First-principles data

We ran r²SCAN+rVV10 on AgV2F12 in P-1 and found that its exfoliation energy per unit area is 14.8 meV/Å^2, its exfoliation energy is 23 meV per atom, its ionization potential of the 2D sheet is 9.08 eV and its 1L electron affinity is 7.77 eV. We ran r²SCAN+rVV10 on Ce₂OSBr₂ in Pmc2₁, #26 and found that its exfoliation energy per unit area is 13.8 meV/Å^2, its exfoliation energy is 34 meV per atom, its ionization potential of the 2D sheet is 5.13 eV and its 1L electron affinity is 4.75 eV. When Te₆S₃O₂₀ in Pm, #6 is calculated with r²SCAN+D4, the exfoliation energy per unit area is 34.6 meV/Å^2 and the exfoliation energy per unit area without the van der Waals term is 21.3 meV/Å^2. When CaMn₃Br₈ in R3̄m, #166 is calculated with r²SCAN+U+rVV10, the exfoliation energy per unit area is 11.8 meV/Å^2, the exfoliation energy is 53 meV per atom, the ionization potential of the 2D sheet is 7.05 eV and the 1L electron affinity is 3.28 eV. When PtGaTe₄ in C2/m, #12 is calculated with r²SCAN+rVV10, the exfoliation energy per unit area is 30.4 meV/Å^2, the exfoliation energy is 143 meV per atom, the exfoliation energy E_exf with the layer frozen at its bulk geometry is 42.1 meV/Å^2, the exfoliation energy from a more stable stacking is 33.0 meV/Å^2 and the monolayer DOS at EF is 0.28 per eV per atom. When In2CrTe4 in P-3m1 is calculated with r²SCAN+rVV10, the exfoliation energy per unit area is 16.2 meV/Å^2. When BiTeSe₄ in P2/m, #10 is calculated with r²SCAN+rVV10, the exfoliation energy per unit area is 22.5 meV/Å^2 and the exfoliation energy per unit area without the van der Waals term is 7.54 meV/Å^2. When TeO₂ in P2₁/c, #14 is calculated with r²SCAN+D3, the exfoliation energy per unit area is 26.0 meV/Å^2. We ran r²SCAN+rVV10 on In₄(P₂S₆)₃ in P2₁/c, #14 and found that its exfoliation energy per unit area is 15.7 meV/Å^2, its exfoliation energy is 54 meV per atom, its ionization potential of the 2D sheet is 6.46 eV, its 1L electron affinity is 4.32 eV and its geometric thickness of one layer (without vdW radii) is 3.40 Å. We ran r²SCAN+U+rVV10 on Cd₃MnCl₈ in R3̄m, #166 and found that its exfoliation energy per unit area is 12.2 meV/Å^2, its exfoliation energy is 51 meV per atom, its ionization potential of the 2D sheet is 7.58 eV, its 1L electron affinity is 3.57 eV and its geometric thickness of one layer (without vdW radii) is 2.91 Å.